crystal, space group, method, result, measured
In3AlTe4, Pmn21, r²SCAN+rVV10, ΔE_hull 111 meV per atom; energy of cohesion 3.05 eV atom⁻¹; density of states at the Fermi level 0.25 per eV per atom; γ_band 4.72 mJ/(mol K²); crystallographic density D_x 5.60 g/cm³; formation energy with SOC -0.326 eV atom⁻¹, -
Ag2FeF6, C2/m, DFT (r2SCAN), ΔE_hull 26 meV per atom; energy of cohesion 3.59 eV atom⁻¹; density of states at the Fermi level 0.32 per eV per atom; γ_band 6.75 mJ/(mol K²); crystallographic density D_x 5.26 g/cm³, -
MnIrGe, P-62m, DFT (r2SCAN), ΔE_hull 34 meV per atom; energy of cohesion 5.13 eV atom⁻¹; density of states at the Fermi level 0.37 per eV per atom; γ_band 2.58 mJ/(mol K²); crystallographic density D_x 12.04 g/cm³; formation energy with SOC -0.377 eV atom⁻¹, -
V5RhPt4, P4/mmm, DFT (r2SCAN), ΔE_hull 42 meV per atom; energy of cohesion 5.74 eV atom⁻¹; density of states at the Fermi level 0.63 per eV per atom; γ_band 14.8 mJ/(mol K²); crystallographic density D_x 13.43 g/cm³; formation energy with SOC -0.586 eV atom⁻¹, -
La2PdAuZn4, Amm2, DFT (r2SCAN), ΔE_hull 25 meV per atom; energy of cohesion 3.25 eV atom⁻¹; density of states at the Fermi level 0.50 per eV per atom; γ_band 9.44 mJ/(mol K²); crystallographic density D_x 8.67 g/cm³; formation energy with SOC -0.597 eV atom⁻¹, -
LaFe2C2, I4/mmm, DFT (r2SCAN), ΔE_hull 123 meV per atom; energy of cohesion 5.77 eV atom⁻¹; density of states at the Fermi level 0.51 per eV per atom; γ_band 6.00 mJ/(mol K²); crystallographic density D_x 7.39 g/cm³, -
Sc6InGa5, Immm, DFT (r2SCAN), ΔE_hull 64 meV per atom; energy of cohesion 3.99 eV atom⁻¹; density of states at the Fermi level 0.44 per eV per atom; γ_band 12.6 mJ/(mol K²); crystallographic density D_x 5.27 g/cm³, -
Zr6Co2Zn, Immm, DFT (r2SCAN), ΔE_hull 75 meV per atom; energy of cohesion 5.15 eV atom⁻¹; density of states at the Fermi level 0.99 per eV per atom; γ_band 20.97 mJ/(mol K²); crystallographic density D_x 6.92 g/cm³, -
Li2CuAs2, C2/m, DFT (r2SCAN), ΔE_hull 7 meV per atom; energy of cohesion 3.04 eV atom⁻¹; density of states at the Fermi level 0.23 per eV per atom; γ_band 2.70 mJ/(mol K²); crystallographic density D_x 4.55 g/cm³, -
La5Rh4, Pnma, DFT (r2SCAN), ΔE_hull 27 meV per atom; energy of cohesion 5.33 eV atom⁻¹; density of states at the Fermi level 0.58 per eV per atom; γ_band 12.24 mJ/(mol K²); crystallographic density D_x 8.21 g/cm³, La5Rh4 (phase not stated): Sommerfeld coefficient 18.81 mJ/(mol K²)
SrLaAu2Ge2, Imm2, DFT (r2SCAN), ΔE_hull 19 meV per atom; energy of cohesion 4.23 eV atom⁻¹; density of states at the Fermi level 0.51 per eV per atom; γ_band 7.20 mJ/(mol K²); crystallographic density D_x 8.62 g/cm³; formation energy with SOC -0.865 eV atom⁻¹, -
Ti5Cu, P-62m, DFT (r2SCAN), ΔE_hull 132 meV per atom; energy of cohesion 4.48 eV atom⁻¹; density of states at the Fermi level 1.12 per eV per atom; γ_band 15.84 mJ/(mol K²); crystallographic density D_x 5.16 g/cm³, -